Calculated properties

ZnAl4S7 (Pmn21) / r2SCAN+rVV10 and r2SCAN / average ħω_LO: 48 meV
orthorhombic Hf3N2O3 (Cmcm) / r²SCAN / average ħω_LO: 83 meV
orthorhombic CO5Y2 (Cmcm) / r²SCAN / average ħω_LO: 65 meV
rhombohedral CaIn4MgS8 (R3m) / r²SCAN / average ħω_LO: 36 meV